DFT results

Ga4PdRh3 (space group Pmmm, #47); DFT (r2SCAN); E above hull: 51 meV atom⁻¹; cohesive energy: 4.63 eV/atom; DOS at EF: 0.55 per eV per atom; bare Sommerfeld coefficient: 10.40 mJ/(mol K²); ρ: 10.44 g/cm3
ordered Ba0.5Sr2.5Au2 (space group C2/m, #12); DFT (r2SCAN); E above hull: 81 meV atom⁻¹; cohesive energy: 3.08 eV/atom; DOS at EF: 0.71 per eV per atom; bare Sommerfeld coefficient: 8.35 mJ/(mol K²); ρ: 6.60 g/cm3; E_form (SOC): -0.609 eV/atom
Ca3Ag3P (space group Cmcm); DFT (r2SCAN); E above hull: 42 meV atom⁻¹; cohesive energy: 3.22 eV/atom; DOS at EF: 0.31 per eV per atom; bare Sommerfeld coefficient: 5.04 mJ/(mol K²); ρ: 4.60 g/cm3
Al4Ni15Ti (space group P4/mmm, #123); DFT (r2SCAN); E above hull: 0.0 meV atom⁻¹; cohesive energy: 4.88 eV/atom; DOS at EF: 0.57 per eV per atom; bare Sommerfeld coefficient: 26.6 mJ/(mol K²); ρ: 7.79 g/cm3
AuSr4N (space group I4_1/a, #88); DFT (r2SCAN); E above hull: 102 meV atom⁻¹; cohesive energy: 3.10 eV/atom; DOS at EF: 0.38 per eV per atom; bare Sommerfeld coefficient: 5.40 mJ/(mol K²); ρ: 4.66 g/cm3; E_form (SOC): -0.538 eV/atom
La5Sb4S (space group Immm, #71); r2SCAN+rVV10; E above hull: 25 meV atom⁻¹; cohesive energy: 5.22 eV/atom; DOS at EF: 0.28 per eV per atom; bare Sommerfeld coefficient: 6.5 mJ/(mol K²); ρ: 6.12 g/cm3; E_form (SOC): -1.688 eV/atom
RhNiBa2 (space group R3m, #160); r2SCAN+rVV10; E above hull: 0.0 meV atom⁻¹; cohesive energy: 3.94 eV/atom; DOS at EF: 0.33 per eV per atom; bare Sommerfeld coefficient: 3.12 mJ/(mol K²); ρ: 5.49 g/cm3
Y3Ir2PdSn3 (space group P-62m); DFT (r2SCAN); E above hull: 21 meV atom⁻¹; cohesive energy: 5.42 eV/atom; DOS at EF: 0.38 per eV per atom; bare Sommerfeld coefficient: 8.01 mJ/(mol K²); ρ: 9.69 g/cm3; E_form (SOC): -0.912 eV/atom